Computed values

## FrUZrTe5 [No. 51]
r2SCAN+rVV10 results
Vzz(Fr): 2.01 ×10²¹ V/m²
Fr-site field-gradient asymmetry parameter: 0.57
Vzz(Zr): -5.80 ×10²¹ V/m²
Zr-site field-gradient asymmetry parameter: 0.14
magnitude of the Zr quadrupole coupling constant: 24.7 MHz
highest Zr NQR frequency: 7.37 MHz

## Ba5Y2Al2ZrO13 [No. 194]
r2SCAN results
Vzz(Y): -3.91 ×10²¹ V/m²
Y-site field-gradient asymmetry parameter: 0.00
Vzz(Al): -0.056 ×10²¹ V/m²
Al-site field-gradient asymmetry parameter: 0.00
magnitude of the Al quadrupole coupling constant: 0.198 MHz
highest Al NQR frequency: 0.059 MHz

## Cs3Ge2I4Cl3 [No. 44]
r2SCAN+rVV10 results
Vzz(Ge): -4.58 ×10²¹ V/m²
Ge-site field-gradient asymmetry parameter: 0.62
magnitude of the Ge quadrupole coupling constant: 21.7 MHz
highest Ge NQR frequency: 3.50 MHz

## Pt4Sn [I4/m]
r2SCAN results
Vzz(Sn): 1.74 ×10²¹ V/m²
Sn-site field-gradient asymmetry parameter: 0.00

## CsK2Mn(PO4)2 [No. 12]
r2SCAN+U results
Vzz(P): -2.94 ×10²¹ V/m²
P-site field-gradient asymmetry parameter: 0.72

## Rb3SiPo3 [No. 12]
r2SCAN+rVV10 results
Vzz(Si): -2.08 ×10²¹ V/m²
Si-site field-gradient asymmetry parameter: 0.02

## CaYRh2 [No. 123]
r2SCAN results
Vzz(Rh): -2.70 ×10²¹ V/m²
Rh-site field-gradient asymmetry parameter: 0.84

## HgC10N2H8Br2 [No. 65]
r2SCAN+rVV10 results
Vzz(N): -5.33 ×10²¹ V/m²
magnitude of the N quadrupole coupling constant: 2.63 MHz
highest N NQR frequency: 2.13 MHz
Vzz(Br): -14.1 ×10²¹ V/m²
Br-site field-gradient asymmetry parameter: 0.41

## Ca3In2Ga3 [No. 63]
r2SCAN results
Vzz(In): -4.35 ×10²¹ V/m²
In-site field-gradient asymmetry parameter: 1
magnitude of the In quadrupole coupling constant: 81.2 MHz
highest In NQR frequency: 12.4 MHz

## C16H8I2N2O2 [No. 14]
r2SCAN+rVV10 results
Vzz(O): -16.0 ×10²¹ V/m²
O-site field-gradient asymmetry parameter: 0.03
magnitude of the O quadrupole coupling constant: 9.89 MHz
highest O NQR frequency: 2.97 MHz
Vzz(N): -7.20 ×10²¹ V/m²
N-site field-gradient asymmetry parameter: 0.36

## Ca5As3F [No. 140]
r2SCAN results
Vzz(F): 0.55 ×10²¹ V/m²
F-site field-gradient asymmetry parameter: 0.00

## PtCuSb [Cmce]
r2SCAN results
Vzz(Cu): -4.00 ×10²¹ V/m²
Cu-site field-gradient asymmetry parameter: 0.32
magnitude of the Cu quadrupole coupling constant: 21.3 MHz
highest Cu NQR frequency: 10.8 MHz
Vzz(Sb): 8.60 ×10²¹ V/m²
Sb-site field-gradient asymmetry parameter: 0.72

## YAlGe [No. 63]
r2SCAN results
Vzz(Ge): 6.31 ×10²¹ V/m²
Ge-site field-gradient asymmetry parameter: 0.48
magnitude of the Ge quadrupole coupling constant: 29.9 MHz
highest Ge NQR frequency: 4.89 MHz

## LiCo5Se8 [F-43m]
r2SCAN results
Vzz(Li): 0.00 ×10²¹ V/m²

## Ca2CoAuN [P4/mmm]
r2SCAN results
Vzz(Ca): -4.41 ×10²¹ V/m²
Ca-site field-gradient asymmetry parameter: 0.10
magnitude of the Ca quadrupole coupling constant: 4.35 MHz
highest Ca NQR frequency: 0.931 MHz
Co-site field-gradient asymmetry parameter: 0.00

## EuHf(SO4)3 [No. 161]
r2SCAN results
Vzz(Eu): 11.8 ×10²¹ V/m²
Eu-site field-gradient asymmetry parameter: 0.00
magnitude of the Eu quadrupole coupling constant: 258 MHz
highest Eu NQR frequency: 77.3 MHz
Vzz(Hf): -2.70 ×10²¹ V/m²
Hf-site field-gradient asymmetry parameter: 0.00

## olivine-type Mg2SiSe4
r2SCAN results
Vzz(Si): -0.58 ×10²¹ V/m²
Si-site field-gradient asymmetry parameter: 0.24

## MnSc3Hf3N8 [R-3m]
r2SCAN results
Vzz(Mn): -0.65 ×10²¹ V/m²
Mn-site field-gradient asymmetry parameter: 0.04
magnitude of the Mn quadrupole coupling constant: 5.22 MHz
highest Mn NQR frequency: 1.57 MHz
Vzz(Sc): -1.17 ×10²¹ V/m²
Sc-site field-gradient asymmetry parameter: 0.60

## CuC10N2H6I4Br2 [No. 2]
r2SCAN+rVV10 results
Vzz(Cu): -3.62 ×10²¹ V/m²
Cu-site field-gradient asymmetry parameter: 0.60
magnitude of the Cu quadrupole coupling constant: 19.3 MHz
highest Cu NQR frequency: 10.2 MHz
Vzz(N): -4.96 ×10²¹ V/m²
N-site field-gradient asymmetry parameter: 0.23

## C11H19NO8 [No. 4]
r2SCAN+rVV10 results
Vzz(N): 0.53 ×10²¹ V/m²
N-site field-gradient asymmetry parameter: 0.19
magnitude of the N quadrupole coupling constant: 0.261 MHz
highest N NQR frequency: 0.208 MHz

## K2TlSnBr6 [No. 14]
r2SCAN+rVV10 results
Vzz(Sn): 1.42 ×10²¹ V/m²
Sn-site field-gradient asymmetry parameter: 0.38

## Hf2ZrCo [No. 123]
r2SCAN results
Vzz(Hf): 4.83 ×10²¹ V/m²
Hf-site field-gradient asymmetry parameter: 0.00
magnitude of the Hf quadrupole coupling constant: 393 MHz
highest Hf NQR frequency: 84.3 MHz
Vzz(Zr): -0.22 ×10²¹ V/m²
Zr-site field-gradient asymmetry parameter: 0.00

## MgPdPt2B [P4/mmm]
r2SCAN results
Vzz(B): 0.62 ×10²¹ V/m²
B-site field-gradient asymmetry parameter: 0.00
magnitude of the B quadrupole coupling constant: 0.606 MHz
highest B NQR frequency: 0.303 MHz

## LiAcOS [No. 129]
r2SCAN results
Vzz(Li): 0.034 ×10²¹ V/m²
Li-site field-gradient asymmetry parameter: 0.00
magnitude of the Li quadrupole coupling constant: 0.033 MHz
highest Li NQR frequency: 0.016 MHz
Vzz(Ac): 19.6 ×10²¹ V/m²
Ac-site field-gradient asymmetry parameter: 0.00